When 92SiO2-8MgO glass (mol%) is calculated with r2SCAN+rVV10 (remark: a learned potential made the glass; the cells have voids), the harmonic heat capacity (100 K) is 0.264 J/(g K), the harmonic heat capacity (150 K) is 0.417 J/(g K), the harmonic heat capacity (200 K) is 0.545 J/(g K), the harmonic heat capacity (250 K) is 0.653 J/(g K), the harmonic heat capacity (300 K) is 0.743 J/(g K) and the harmonic heat capacity (400 K) is 0.882 J/(g K). We ran r2SCAN on glassy Fe68B18Zr14 (remark: a learned potential made the glass) and found that its harmonic heat capacity (100 K) is 0.223 J/(g K), its harmonic heat capacity (150 K) is 0.310 J/(g K), its harmonic heat capacity (200 K) is 0.361 J/(g K), its harmonic heat capacity (250 K) is 0.393 J/(g K), its harmonic heat capacity (300 K) is 0.413 J/(g K) and its harmonic heat capacity (400 K) is 0.437 J/(g K). When amorphous Hf75Fe25 is calculated with r2SCAN (remark: a learned potential made the glass), the harmonic heat capacity (500 K) is 0.167 J/(g K) and the harmonic heat capacity (600 K) is 0.167 J/(g K). We ran r2SCAN+rVV10 on As26Se74 glass (remark: a learned potential made the glass) and found that its harmonic heat capacity (100 K) is 0.228 J/(g K), its harmonic heat capacity (150 K) is 0.268 J/(g K), its harmonic heat capacity (200 K) is 0.288 J/(g K), its harmonic heat capacity (250 K) is 0.299 J/(g K), its harmonic heat capacity (300 K) is 0.305 J/(g K) and its harmonic heat capacity (400 K) is 0.311 J/(g K). When amorphous Ge14As8Te78 is calculated with r2SCAN+rVV10 (remark: a learned potential made the glass), the harmonic heat capacity (500 K) is 0.213 J/(g K) and the harmonic heat capacity (600 K) is 0.214 J/(g K). When 41.4Bi2O3-43.8PbO-14.8Al2O3 glass (mol%) is calculated with r2SCAN+rVV10 (remark: a learned potential made the glass), the harmonic heat capacity (500 K) is 0.277 J/(g K) and the harmonic heat capacity (600 K) is 0.284 J/(g K). We ran r2SCAN+rVV10 on amorphous Si62Mg38 oxynitride with 55% N (remark: a learned potential made the glass) and found that its harmonic heat capacity (500 K) is 1.00 J/(g K) and its harmonic heat capacity (600 K) is 1.06 J/(g K). When 80ZrO2-20HfO2 glass (mol%) is calculated with r2SCAN+rVV10 (remark: a learned potential made the glass), the harmonic heat capacity (500 K) is 0.476 J/(g K) and the harmonic heat capacity (600 K) is 0.491 J/(g K). When 57.5Ta2O5-26.8TiO2-15.7SiO2 glass (mol%) is calculated with r2SCAN+rVV10 (remark: a learned potential made the glass), the harmonic heat capacity (100 K) is 0.138 J/(g K), the harmonic heat capacity (150 K) is 0.207 J/(g K), the harmonic heat capacity (200 K) is 0.260 J/(g K), the harmonic heat capacity (250 K) is 0.302 J/(g K), the harmonic heat capacity (300 K) is 0.334 J/(g K) and the harmonic heat capacity (400 K) is 0.376 J/(g K). We ran r2SCAN on glassy Fe66Co23P11 (remark: a learned potential made the glass; some cells are partly ordered) and found that its harmonic heat capacity (100 K) is 0.243 J/(g K), its harmonic heat capacity (150 K) is 0.333 J/(g K), its harmonic heat capacity (200 K) is 0.380 J/(g K), its harmonic heat capacity (250 K) is 0.406 J/(g K), its harmonic heat capacity (300 K) is 0.422 J/(g K) and its harmonic heat capacity (400 K) is 0.439 J/(g K). When amorphous Si50Y32Al18 oxide is calculated with r2SCAN+rVV10 (remark: a learned potential made the glass), the harmonic heat capacity (100 K) is 0.226 J/(g K), the harmonic heat capacity (150 K) is 0.351 J/(g K), the harmonic heat capacity (200 K) is 0.453 J/(g K), the harmonic heat capacity (250 K) is 0.534 J/(g K), the harmonic heat capacity (300 K) is 0.599 J/(g K) and the harmonic heat capacity (400 K) is 0.693 J/(g K). When 45.6HfO2-43.3ZrO2-11.1Al2O3 glass (mol%) is calculated with r2SCAN+rVV10 (remark: a learned potential made the glass), the harmonic heat capacity (100 K) is 0.141 J/(g K), the harmonic heat capacity (150 K) is 0.221 J/(g K), the harmonic heat capacity (200 K) is 0.285 J/(g K), the harmonic heat capacity (250 K) is 0.334 J/(g K), the harmonic heat capacity (300 K) is 0.370 J/(g K) and the harmonic heat capacity (400 K) is 0.417 J/(g K).